Calculated properties

## Y2Ni3B6 (Cmmm)
PBE results
density: 5.97 g/cm³
energy above competing phases: 5 meV/atom
cohesive energy: 6.04 eV/atom
states at Fermi level: 0.47 per eV per atom

## MgMnB4 (Cmmm)
r2SCAN results
density: 3.90 g/cm³
cohesive energy: 5.24 eV/atom
states at Fermi level: 0.09 per eV per atom

## Lu2ZnP2S (R3m)
r2SCAN+rVV10 results
density: 6.87 g/cm³
energy above competing phases: 6 meV/atom
cohesive energy: 5.03 eV/atom

## LaAs (Cmcm)
PBE results
density: 6.30 g/cm³
energy above competing phases: 175 meV/atom
cohesive energy: 4.99 eV/atom
states at Fermi level: 0.08 per eV per atom
measured: LaAs (Fm-3m): cohesive energy = 1039 kJ/mol, or 5.384 eV per atom (heats of formation)

## Ba3AsAt3 (I4_132)
r2SCAN results
density: 5.43 g/cm³
energy above competing phases: 0 meV/atom

## Ca2MnAs2 (Ibam)
PBE results
density: 3.97 g/cm³
energy above competing phases: -25 meV/atom
cohesive energy: 3.64 eV/atom

## YThH6 (Pm-3)
PBE results
density: 7.10 g/cm³
energy above competing phases: 40 meV/atom
cohesive energy: 3.53 eV/atom
states at Fermi level: 0.25 per eV per atom

## ScVF6 (Fm-3m)
r2SCAN results
density: 2.84 g/cm³
energy above competing phases: 10 meV/atom
cohesive energy: 5.51 eV/atom

## FeNi2P2 (P3m1)
r2SCAN results
density: 6.57 g/cm³
energy above competing phases: 253 meV/atom
cohesive energy: 4.39 eV/atom
states at Fermi level: 0.40 per eV per atom

## MnP2 (C2/m)
r2SCAN results
density: 5.16 g/cm³
cohesive energy: 3.62 eV/atom
states at Fermi level: 0.15 per eV per atom

## PbThO3 (P4/nmm)
r2SCAN results
density: 9.37 g/cm³
cohesive energy: 6.45 eV/atom

## KVO3 (Pbcm)
r2SCAN results
density: 2.93 g/cm³
energy above competing phases: -19 meV/atom
cohesive energy: 5.35 eV/atom
measured: density = 2.9 g/cm³ (orthorhombic, directly measured)

## ScTi2B6 (R-3m)
PBEsol results
density: 4.294 g/cm³
mean distance to the nearest neighbour: 1.969 Å
lattice constant a: 5.287 Å
lattice constant c: 9.851 Å
mean distance from Ti to its 12 nearest neighbours: 2.407 Å
mean distance from Sc to its 12 nearest neighbours: 2.413 Å

## BaSr2CoO5 (I4/mcm)
r2SCAN results
density: 5.43 g/cm³
energy above competing phases: -7 meV/atom
cohesive energy: 5.19 eV/atom

## CdHg3Te4 (P-43m)
PBEsol results
density: 7.363 g/cm³
mean distance to the nearest neighbour: 2.818 Å
lattice constant a: 6.512 Å
mean distance from Cd to its 4 nearest neighbours: 2.815 Å
mean distance from Hg to its 4 nearest neighbours: 2.821 Å

## LiRh2In (Fm-3m)
r2SCAN results
density: 9.22 g/cm³
cohesive energy: 4.06 eV/atom
states at Fermi level: 0.51 per eV per atom